Calculated properties

When Zn2Cd3S2Te3 (Imm2) is calculated with hybrid DFT (HSE06), the cell volume V is 571.2 Å³ and the number of formula units Z is 2.

When the molybdenum platinum arsenide Mo2PtAs (C2/m) is calculated with DFT (r2SCAN), the cell volume V (Z = 8) is 494.4 Å³ and the volume per atom is 15.45 Å³.

When the protactinium plutonium oxide Pa2PuO7 (R-3m) is calculated with DFT (r2SCAN), the cell volume V (hexagonal axes) is 403.8 Å³ and the number of formula units Z is 3.

When the ytterbium silver germanide YbAgGe (P-62m) is calculated with B3LYP, the cell volume V (9 atoms) is 204.5 Å³.

We ran r2SCAN+rVV10 on Zn3O2S (P3) and found that its cell volume V is 1015 Å³, its number of atoms in the cell is 72 and its volume per atom is 14.10 Å³.

When the cadmium scandium niobium oxide Cd2ScNbO6 (P21/c) is calculated with DFT (r2SCAN), the cell volume V (20 atoms) is 239.2 Å³ and the volume per atom is 11.96 Å³.

When OsTl2Br2Cl4 (C2/m) is calculated with r2SCAN+rVV10, the cell volume V (Z = 2) is 480.8 Å³ and the volume per atom is 26.71 Å³.

We ran LAK on Al2PN (P-4m2) and found that its cell volume V is 59.85 Å³ and its number of formula units Z is 1.

When beryllium selenide (P-3m1) is calculated with SevenNet-l3i5+D3(BJ) (machine-learned potential), the cell volume V is 73.08 Å³ and the number of atoms in the cell is 4.

We ran DFT (LDA) on Mn4Te3Se (Pm-3m) (remark: not the ground state) and found that its cell volume V is 162.4 Å³, its number of formula units Z is 1 and its volume per atom is 20.30 Å³.

When the sodium thallium selenide NaTlSe2 (R3m) is calculated with DFT (r2SCAN), the cell volume V (hexagonal axes, 12 atoms) is 310.0 Å³.

When Mn4Y3CaSrNaK2O16 (P-1) is calculated with DFT (r2SCAN), the cell volume V (56 atoms) is 685.4 Å³ and the volume per atom is 12.24 Å³.

When Cd2Re2O7 (Fd-3m) is calculated with revTPSS, the cell volume V is 1077 Å³, the number of formula units Z is 8 and the volume per atom is 12.24 Å³.

We ran DFT (PBEsol) on intermetallic KAu2 (P6/mmm) and found that its cell volume V (3 atoms) is 82.33 Å³.

We ran DFT (LDA) on diindium pentatelluride (C2/m) and found that its cell volume V (Z = 2) is 443.0 Å³.

We ran r2SCAN+rVV10 on K2CuIBr6 (I4/mmm) and found that its cell volume V (20 atoms) is 673.6 Å³.

We ran DFT (r2SCAN) on the titanium gallium oxide Ti7Ga2O6 (C2/m) and found that its cell volume V is 354.6 Å³ and its number of atoms in the cell is 30.

When Ge2STe (Cm) is calculated with DFT (LDA), the cell volume V is 178.1 Å³ and the number of formula units Z is 2.

We ran DFT (PBEsol) on GeTi3O8 (Cmmm) and found that its cell volume V (24 atoms) is 243.3 Å³.

When cubic Laves phase Pt2Ce is calculated with MACE-MPA-0 (a learned potential that was trained on PBE), at its own relaxed structure and not DFT's, the cell volume V is 467.5 Å³ and the number of formula units Z is 8.

We ran SevenNet-l3i5 (machine-learned potential) on Al2Zr4CN (P-3m1) and found that its cell volume V is 136.9 Å³ and its number of atoms in the cell is 8.

When intermetallic CoPd5 (P4/mmm) is calculated with DFT (r2SCAN), the cell volume V (Z = 1) is 86.16 Å³ and the volume per atom is 14.36 Å³.

We ran DFT (r2SCAN) on the indium aluminum antimonide In4AlSb5 (R3m) and found that its cell volume V (hexagonal axes) is 1021 Å³ and its number of formula units Z is 3.

We ran DFT (PBEsol) on AlBa2AsO6 (Fm-3m) and found that its cell volume V (40 atoms) is 467.4 Å³ and its volume per atom is 11.68 Å³.